B3LYP gives hexagonal WRu₂B₅ (P6̄m2, no. 187) a unit-cell volume (Z = 1) of 76.48 Å³.

r2SCAN meta-GGA gives Ca3PdAg2 (P4/mmm) a unit-cell volume (Z = 1) of 143.0 Å³.